DFT results

Fe₆Co₃SiGe₂ in C2/m by HSE12s => volume of the unit cell (Z = 2) 320.9 Å³